DFT results

DFT (r2SCAN) predicts that trigonal CuYSeS in P3m1 has a total magnetic moment per formula unit of 0.00 μB.
optB88-vdW+U gives monoclinic CrBiCl6 in C2 (remark: other calculations of this phase find no net moment) a M_tot per f.u. of 3.00 μB.
r2SCAN+rVV10 gives triclinic VCsS3 in P-1 a total magnetic moment of 0.00 μB per formula unit.
DFT (r2SCAN) gives cubic Zn15Ni8Y6 in Fm-3m a magnetic moment of 0.00 μB/formula unit.